MS-B86bl run on Hf2S (space group P63/mmc), -1.5% biaxial strain in the (0001) plane (remark: doubtful) finished: DOS near E_F (about ±0.2 eV) = 0.487 states/eV per atom
PBEsol run on cubic IrRhZnGa (space group F-43m) finished: DOS near E_F (about ±0.2 eV) = 0.248 states/eV per atom, average electron speed at the Fermi level = 9.009 10⁵ m/s
HSE06 run on rhombohedral ScCuAl₄Ge₂ (space group R-3m), +1.2% [0001]/[11-20] shear strain finished: DOS near E_F (about ±0.2 eV) = 0.152 states/eV per atom, strain energy = 0.497 meV/atom, stress in shear = 0.739 GPa
r2SCAN run on trigonal PdAuSb₂ (space group P-3m1), under an applied pressure of 2 GPa finished: DOS near E_F (about ±0.2 eV) = 0.389 states/eV per atom, average electron speed at the Fermi level = 8.048 10⁵ m/s, Voigt–Reuss–Hill shear modulus = 20.07 GPa, modulus of elasticity (Hill average) = 56.78 GPa, stiffness matrix element C11 = 137.0 GPa, stiffness matrix element C12 = 111.8 GPa
HSE06 run on monoclinic Ca₄Ni₄Cd (space group C2/m) finished: DOS near E_F (about ±0.2 eV) = 0.362 states/eV per atom
HSE06 run on Zr₅Ga₃, thin film exposing the (101) face, thickness t ≈ 7 Å finished: DOS near E_F (about ±0.2 eV) = 0.845 states/eV per atom
PBEsol run on rhombohedral CsSmS₂(11-20) slab (space group R-3m), d_slab = 6.2 Å (remark: doubtful: the average over energy may be far from the value at the Fermi level itself, and can even change the other way) finished: DOS near E_F (about ±0.2 eV) = 2.099 states/eV per atom
TM run on tetragonal Nb₂Co (space group I4/mcm) finished: DOS near E_F (about ±0.2 eV) = 0.901 states/eV per atom
r2SCAN+rVV10 run on tetragonal Co₂Ge(001) slab (space group P4/nmm), d_slab = 17.5 Å finished: DOS near E_F (about ±0.2 eV) = 0.722 states/eV per atom, spin polarization around the Fermi energy = -39.05 %, maximum atom-resolved spin moment = 1.628 μ_B
HSE06 run on hexagonal Mn₃N (space group P-6m2) finished: DOS near E_F (about ±0.2 eV) = 0.414 states/eV per atom, average electron speed at the Fermi level = 4.479 10⁵ m/s
HSE06 run on cubic Hf₂RuPd (space group Fm-3m) finished: DOS near E_F (about ±0.2 eV) = 0.555 states/eV per atom, average electron speed at the Fermi level = 5.656 10⁵ m/s
PBEsol run on hexagonal Pd₂Si (space group P-62m), +0.75% axial strain in the [11-20] direction finished: DOS near E_F (about ±0.2 eV) = 0.204 states/eV per atom, strain energy = 0.266 meV/atom, uniaxial stress (+ tensile, − compressive) = 0.802 GPa